Calculated properties

[rVV10] InCuO [Pma2]: conventional cell volume = 220.3 Å³, number of formula units Z = 4, volume per atom = 18.36 Å³
[LDA] NbRuIr [P63/mmc]: conventional cell volume (Z = 2) = 88.35 Å³
[r²SCAN] SrMgCu2Zn2 [P-3m1]: conventional cell volume = 116.2 Å³, number of atoms in the cell = 6
[MACE-MPA-0 (machine-learned potential)] InGa2AlO6 [R3]: conventional cell volume (hexagonal axes) = 310.4 Å³, number of atoms in the cell = 30
[rVV10] Cs4SnF6 [Imm2]: conventional cell volume (22 atoms) = 567.4 Å³
[r²SCAN] MgPdP [P21/m]: conventional cell volume = 282.1 Å³, number of atoms in the cell = 18
[r²SCAN] CuGeAsTe [R3m]: conventional cell volume (hexagonal axes) = 294.6 Å³, number of atoms in the cell = 12
[PBEsol] TiTaNbO6 [C2/m]: conventional cell volume = 406.3 Å³, number of formula units Z = 4
[r2SCAN+rVV10] RuW2Se4 [P-1]: conventional cell volume = 296.7 Å³, number of formula units Z = 2
[r²SCAN] B19 TiAu: conventional cell volume (Z = 2) = 67.42 Å³
[PET-OMAD-S+D3(BJ) (machine-learned potential)] ordered In0.5Al0.5N [Pmc21]: conventional cell volume = 100.3 Å³, number of atoms in the cell = 8, volume per atom = 12.54 Å³
[Stillinger-Weber (force field)] Hg2ZnTe2S [Cm]: conventional cell volume = 344.4 Å³, number of atoms in the cell = 12
[HSE06] LiAlSe2 [Fdd2]: conventional cell volume = 740.4 Å³, number of atoms in the cell = 32
[HISS] ordered MgPbS0.5Se1.5 [P3m1]: conventional cell volume (8 atoms) = 247.8 Å³
[GFN1-xTB (tight binding)] RuNi3Si8 [Cmmm]: conventional cell volume = 365.0 Å³, number of atoms in the cell = 24
[HSE06+D3(BJ)] ordered Ti0.5Zr0.5SeTe [C2/m]: conventional cell volume (12 atoms) = 290.4 Å³
[PBE] EuIr2B2 [I4/mmm]: conventional cell volume (Z = 2) = 155.1 Å³
[r²SCAN] BaTiSe3 [I4/mcm]: conventional cell volume (20 atoms) = 514.3 Å³
[r²SCAN] Cs2CdTiO4 [I-4]: conventional cell volume (16 atoms) = 325.3 Å³
[PBEsol] FeCo2Pd [P2/m]: conventional cell volume (4 atoms) = 47.67 Å³, volume per atom = 11.92 Å³
[PBE] pyrite-type PtP2 [Pa-3]: conventional cell volume (Z = 4) = 190.0 Å³
[r²SCAN] MgHf2Pt2 [P4/mbm]: conventional cell volume = 190.6 Å³, number of formula units Z = 2
[r²SCAN] Cs2ThO3 [C2/m]: conventional cell volume = 537.4 Å³, number of atoms in the cell = 24
[HSE06] Ca2Pd2CoNiP4 [C222]: conventional cell volume = 313.5 Å³, number of formula units Z = 2, volume per atom = 15.68 Å³